DFT results

## SbTe₂(011̄1) surface [P3̄m1]
r2SCAN+rVV10 results
surface energy: 0.30 J/m²

## PbTe₂(001) surface [Pnnm], 11.8 Å film
SCAN results
remark: doubtful: it includes the strain energy of another functional's geometry
surface energy: 0.25 J/m²

## ZrCuSi(001) surface [Pnma], 7.2 Å film
HSE06 hybrid DFT results
remark: doubtful: it includes the strain energy of another functional's geometry
surface energy: 2.38 J/m²

## β-LiGaO₂(010) surface
r2SCAN meta-GGA results
surface energy: 1.41 J/m²

## GdHS(101̄1) surface [P6̄m2]
r2SCAN meta-GGA results
remark: may be polar
surface energy: 1.63 J/m²

## MgGaAlTe₄(102) surface [I4̄]
r2SCAN meta-GGA results
surface energy: 0.43 J/m²

## ZnZr(SO₄)₃(112̄0) surface [R3c], outermost layer 4 O, subsurface S and S
r2SCAN meta-GGA results
surface energy: 0.70 J/m²

## Fe₆PtPdNi₂(110) surface [P4mm], 7.5 Å film
HSE06 hybrid DFT results
remark: doubtful: it includes the strain energy of another functional's geometry
surface energy: 1.95 J/m²

## FeCo4Ga3 [P4/mmm], (103) surface
r2SCAN meta-GGA results
surface energy: 1.96 J/m²

## Zr₄V₃CrAs₄(112̄) surface [Pm]
DFT (PBEsol) results
surface energy: 1.96 J/m²

## AgAu(022̄1) surface [R3̄m]
r2SCAN meta-GGA results
surface energy: 0.99 J/m²

## Ca₂NF(001) surface [Fd3̄m], 4.9 Å film
r2SCAN meta-GGA results
surface energy: 0.68 J/m²